First-principles data

According to r2SCAN meta-GGA, MgZr2Au (P4mm) has an unscreened Drude plasma frequency ħω_p of 3.95 eV, a smallest principal Drude plasma energy ħω_p of 3.85 eV, a first (lowest) plasmon energy of 13.21 eV, a negative of the ratio of the real to the imaginary part of the permittivity at 633 nm of 0.27, a fraction of incident sunlight absorbed by an opaque specimen of 38 % and a fraction of daylight transmitted by a 10-nm-thick film of 20 %.
According to r2SCAN+rVV10, La3NSi (Pnma, no. 62) has an ε1 at 633 nm of 2.4 and an imaginary permittivity ε″ at 633 nm of 16.